DFT results

Task: estimate the r2SCAN+rVV10 shifted to the HSE06 gap result for I2 Se1 Te1 [No. 8].
Answer: calculated optical absorption onset relative to Eg 0.38 eV, energy at which direct absorption first reaches 10 per micrometre 1.83 eV, 589 nm absorption coefficient due to k-conserving transitions 33 per μm and photovoltaic efficiency limit of a 0.5 μm film from direct optical transitions 18.3 %

Q: What does GGA-PBEsol give for Ag1 Al2 Cu1 S4 [No. 121] (remark: doubtful)?
A: The mean electronic dielectric constant ε∞ is 6.569 and the polarization-averaged long-wavelength refractive index is 2.563.

Q: What does r²SCAN give for ordered Ba0.5Sr1.5Zn [No. 12]?
A: The stiffness matrix element C44 is 6.2 GPa, the stiffness matrix element C55 is 3.1 GPa, the stiffness matrix element C66 is 5.9 GPa, the stiffness matrix element C15 is 4.4 GPa, the stiffness matrix element C25 is 2.6 GPa and the stiffness matrix element C35 is 0.8 GPa.

Task: estimate the GGA-PBEsol result for InGa5N5As [P3m1].
Answer: mean atomic volume 13.6 Å³/atom

Q: What does r²SCAN give for Au5 La2 Zn5 [No. 47]?
A: The volume-normalized absorption cross section of a small nanosphere in water (400–700 nm) is 28 μm²/μm³ and the volume-normalized absorption cross section of a small nanosphere in water (700–1350 nm) is 4.6 μm²/μm³.

Q: What does r2SCAN+U give for terbium orthochromite [No. 62]?
A: The maximum atomic-sphere spin moment excluding 4f moments is 2.37 Bohr magnetons, the splitting between spin-up and spin-down bands averaged over the top 1 eV of filled states is 0.020 eV, the avg. spin splitting (CBM to CBM + 1 eV) is 0.014 eV and the total energy of the lowest non-AM ordering minus that of the lowest AM ordering is 3.8 meV per magnetic atom.

Q: What does r2SCAN+U give for Mg8 Mn3 O11 [No. 166]?
A: The m*_DOS (electrons) is 0.42 m₀, the effective density of states in the conduction band at 300 K is 6.9e+18 cm⁻³, the ΔE to next CB (same spin) is 0.16 eV, the effective mass of a hole (m*h) is 8.9 m₀, the valence-band density-of-states effective mass is 15 m₀ and the effective density of states in the valence band at 300 K is 1.4e+21 cm⁻³.

Q: What does r²SCAN give for Cu3MnSe2S2 [Cmm2] (remark: without LO-TO splitting)?
A: The highest Γ-point phonon frequency is 385 1/cm.